Calculated properties

Q: What does r2SCAN meta-GGA give for Sc5MgGa4 (P4/mmm, no. 123)?
A: The distance to the convex hull is 83 meV per atom, the cohesive energy per atom is 3.84 eV per atom, the DOS at the Fermi level is 0.51 per eV per atom, the unenhanced Sommerfeld coefficient γ is 11.9 mJ/(mol K²) and the mass per unit volume is 4.51 g/cm³.

Task: estimate the r2SCAN+U result for Y2MoO5 (Pnma, no. 62).
Answer: isochoric molar heat capacity at 50 K 14.4 J/(mol K), isochoric molar heat capacity at 100 K 54.4 J/(mol K), isochoric molar heat capacity at 200 K 121.6 J/(mol K), isochoric molar heat capacity at 298 K 155.2 J/(mol K), isochoric molar heat capacity at 600 K 186.4 J/(mol K) and isochoric molar heat capacity at 1000 K 194.4 J/(mol K)

Q: What does r2SCAN meta-GGA give for CaIrZnGe2 (I-4m2)?
A: The distance to the convex hull is 90 meV per atom, the cohesive energy per atom is 4.16 eV per atom, the DOS at the Fermi level is 0.49 per eV per atom, the unenhanced Sommerfeld coefficient γ is 5.75 mJ/(mol K²), the mass per unit volume is 8.10 g/cm³ and the formation enthalpy with spin-orbit coupling is -0.470 eV per atom.

Task: estimate the r2SCAN meta-GGA result for Rb2IrNb3O12 (R-3m, no. 166).
Answer: distance to the convex hull 40 meV per atom, cohesive energy per atom 5.65 eV per atom, DOS at the Fermi level 0.32 per eV per atom, unenhanced Sommerfeld coefficient γ 13.5 mJ/(mol K²), mass per unit volume 4.92 g/cm³ and formation enthalpy with spin-orbit coupling -2.218 eV per atom

Q: What does r2SCAN meta-GGA give for Y2Ni4CuSb3 (P-4m2, no. 115)?
A: The distance to the convex hull is 50 meV per atom, the cohesive energy per atom is 4.43 eV per atom, the DOS at the Fermi level is 0.51 per eV per atom, the unenhanced Sommerfeld coefficient γ is 12.1 mJ/(mol K²), the mass per unit volume is 7.82 g/cm³ and the formation enthalpy with spin-orbit coupling is -0.593 eV per atom.

Q: What does r2SCAN meta-GGA give for Nb2RhIr3 (Cmmm, no. 65)?
A: The distance to the convex hull is 3 meV per atom, the cohesive energy per atom is 7.24 eV per atom, the DOS at the Fermi level is 0.51 per eV per atom, the unenhanced Sommerfeld coefficient γ is 7.14 mJ/(mol K²), the mass per unit volume is 15.81 g/cm³ and the formation enthalpy with spin-orbit coupling is -0.626 eV per atom.

Task: estimate the r2SCAN+rVV10 result for LiLaSb2 (P4/nmm, no. 129).
Answer: distance to the convex hull 0.0 meV per atom, cohesive energy per atom 3.92 eV per atom, DOS at the Fermi level 0.20 per eV per atom, unenhanced Sommerfeld coefficient γ 1.88 mJ/(mol K²), mass per unit volume 6.10 g/cm³ and formation enthalpy with spin-orbit coupling -1.068 eV per atom

Q: What does r2SCAN meta-GGA give for LaScGe2 (Pnma, no. 62)?
A: The distance to the convex hull is 78 meV per atom, the cohesive energy per atom is 4.79 eV per atom, the DOS at the Fermi level is 0.60 per eV per atom, the unenhanced Sommerfeld coefficient γ is 5.60 mJ/(mol K²) and the mass per unit volume is 5.83 g/cm³.

Q: What does r2SCAN meta-GGA give for ScRh4Zn8 (I4/mmm, no. 139)?
A: The distance to the convex hull is 89 meV per atom, the cohesive energy per atom is 3.32 eV per atom, the DOS at the Fermi level is 0.34 per eV per atom, the unenhanced Sommerfeld coefficient γ is 10.4 mJ/(mol K²) and the mass per unit volume is 8.31 g/cm³.

Task: estimate the r2SCAN meta-GGA result for BaPt3Cu2 (P6/mmm, no. 191).
Answer: distance to the convex hull 0.0 meV per atom, cohesive energy per atom 5.04 eV per atom, DOS at the Fermi level 0.40 per eV per atom, unenhanced Sommerfeld coefficient γ 5.64 mJ/(mol K²), mass per unit volume 13.04 g/cm³ and formation enthalpy with spin-orbit coupling -0.539 eV per atom

Task: estimate the r2SCAN meta-GGA result for Fe3NiRh12 (P4/mmm, no. 123).
Answer: distance to the convex hull 27 meV per atom, cohesive energy per atom 5.31 eV per atom, DOS at the Fermi level 0.92 per eV per atom, unenhanced Sommerfeld coefficient γ 34.6 mJ/(mol K²) and mass per unit volume 11.33 g/cm³

Task: estimate the PBEsol+DMFT result for Zr6TiV3Ag2 (Pmm2, no. 25).
Answer: Sommerfeld constant 63.05 mJ/(mol K²)